Calculated properties

When PaSc₃Tl₃S₈ [R3̄m] (T = 300 K) is calculated with r²SCAN+rVV10, the lattice thermal conductivity κ_L is 1.3 W m⁻¹ K⁻¹, the k_L (no isotope scattering) is 1.3 W m⁻¹ K⁻¹, the κ_L at 100 nm grain size is 1.1 W m⁻¹ K⁻¹, the phonon thermal diffusivity is 0.81 mm²/s, the constant-volume heat capacity is 1.54 MJ/(m³ K) and the C_v-weighted anharmonic phonon linewidth as % of frequency is 2.2.